Calculated properties

Ag2Al2Te3Se (C2), (11-1) surface
functional: r2SCAN+rVV10
surface electron affinity at the semilocal level: 3.72 eV
surface ionization potential (semilocal DFT): 5.47 eV

crystalline AgNb on amorphous Al2O3 with 4.5 O/nm² between them
functional: r2SCAN with HSE06 band edges
remark: a learned potential made the glass; doubtful
p-type SBH: 4.196 eV

Sb₂Te₃/SiH vdW heterojunction
functional: HSE06 with r2SCAN's spin-orbit shift
computed band gap Eg of SiH: 2.91 eV
computed band gap Eg of Sb₂Te₃: 0.718 eV

NbRuIn₂Sn₃ (Pmmm)
functional: r2SCAN
volume per atom: 22.7 Å³ per atom

NiAl(110) bonded to LaScO₃(001)
functional: r2SCAN+rVV10
remark: this method failed a lab check: a work of adhesion's change between two substrates
W_sep: 1.57 J/m^2
W_adh (upper limit 2 × metal surface energy): 1.57 J/m^2
Young contact angle θY: 102 °

Sc₂Mg₂Zr (I4/mmm)
functional: r2SCAN
11 component of the elastic stiffness tensor in Voigt notation: 112 GPa
12 component of the elastic stiffness tensor in Voigt notation: 12.2 GPa
13 component of the elastic stiffness tensor in Voigt notation: 44.2 GPa
33 component of the elastic stiffness tensor in Voigt notation: 75.8 GPa
44 component of the elastic stiffness tensor in Voigt notation: 62.7 GPa
66 component of the elastic stiffness tensor in Voigt notation: 18.6 GPa

CsYbCoS₃ (Cmcm)
functional: r2SCAN+rVV10
electric field gradient Vzz at Cs: 7.47 ×10²¹ V/m²
electric field gradient asymmetry η at the cesium nucleus: 0.66
unsigned quadrupole coupling constant (QCC) of Cs: 0.620 MHz
highest pure quadrupole resonance frequency of cesium: 0.127 MHz
electric field gradient Vzz at Co: -1.63 ×10²¹ V/m²
electric field gradient asymmetry η at the cobalt nucleus: 0.99

CuNb2O6 (C2/m)
functional: r2SCAN
remark: has imaginary modes
largest imaginary phonon frequency: -119 cm^-1
upper limit of the phonon spectrum: 890 cm^-1
highest zone-center longitudinal optical phonon frequency: 887 cm^-1

Zr9Ni2P4 (P4/mbm)
functional: r2SCAN
distance between the nearest nickel and phosphorus atoms: 2.31 Å
distance between the nearest zirconium and nickel atoms: 2.69 Å
distance between the nearest zirconium and phosphorus atoms: 2.72 Å

Rb₃Tl₃HgF₈ (R3̄m)
functional: r2SCAN
electric field gradient Vzz at Rb: 4.54 ×10²¹ V/m²
electric field gradient asymmetry η at the rubidium nucleus: 0.58
unsigned quadrupole coupling constant (QCC) of Rb: 14.6 MHz
highest pure quadrupole resonance frequency of rubidium: 7.73 MHz
electric field gradient Vzz at Tl: 7.09 ×10²¹ V/m²
electric field gradient asymmetry η at the thallium nucleus: 0.61

Ba₂ScO₄ (I4/mmm)
functional: PBEsol
lowest ω_opt(Γ) (< 0 if imaginary): 83.43 cm^-1

Li₂Ca₄SbAsO₂ (P4/mmm)
functional: G0W0 with spin-orbit coupling
computed bandgap energy: 1.73 eV

Ca₃Ag₂Zn₄ (C2/m)
functional: r2SCAN
imaginary part of the interband dielectric function at 0.5 eV: 97
imaginary part of the interband dielectric function at 0.75 eV: 58
imaginary part of the interband dielectric function at 1 eV: 31
imaginary part of the interband dielectric function at 1.25 eV: 18
imaginary part of the interband dielectric function at 1.5 eV: 14
imaginary part of the interband dielectric function at 2 eV: 10

cubic ZnS(110) on top of orthorhombic Ca₃GeO(001)
functional: r2SCAN+rVV10
W_sep: 1.38 J/m^2
shortest nearest-neighbor distance across the interface: 2.25 Å
dipole-induced potential shift at the interface: 2.23 eV

ZrAsP (P4/nmm)
functional: LDA
volume per atom: 16.9 Å³ per atom

C₄H₆PtS₆ (P2₁/c)
functional: r2SCAN+rVV10 shifted to the HSE06 gap
refractive index in the long-wavelength limit: 2.26
optical dielectric constant: 5.13
real refractive index (589 nm): 2.53
long-wavelength refractive-index anisotropy: 0.604
optical anisotropy Δn (589 nm): 0.922
threshold energy for direct absorption of 1 per micrometer: 1.93 eV